Task: estimate the MACE-MPA-0 (machine-learned potential) result for Li3Ba3SbBi2 (P-62m).
Answer: unit cell volume 300.7 Å³ and number of formula units Z 1

Task: estimate the r2SCAN+rVV10 result for Na6Si2Se7 (C2/c).
Answer: unit cell volume 1509 Å³, number of atoms in the cell 60 and volume per atom 25.15 Å³